{"formula": "TaAl12", "sg": "Im-3", "xc": "DFT (r2SCAN)", "distance to the convex hull [meV/atom]": 72, "crystal binding energy relative to isolated atoms [eV atom⁻¹]": 3.97, "N(EF) [per eV per atom]": 0.56, "γ_band [mJ/(mol K²)]": 17.3, "calculated density [g/cm^3]": 3.79, "formation enthalpy with spin-orbit coupling [eV atom⁻¹]": -0.042}